Computed values

Compound  Symmetry  Functional  Remark  Result
orthorhombic Zr₄RhCu  Cmmm  HSE03+SOC  -  atomic volume 19.3 Å³ per atom
InScTe  P4/nmm  GGA-PBEsol  -  theoretical bandgap 0.00 eV
rhombohedral AlB₃P₄  R3m  GGA-PBEsol  without LO-TO splitting  highest optical phonon frequency at Γ 769 cm-1
CaVSb3  Pbcm  r2SCAN+rVV10  -  mean Ca Bader volume 14.6 Å3; mean V Bader volume 12.7 Å3; mean Sb Bader volume 32.8 Å3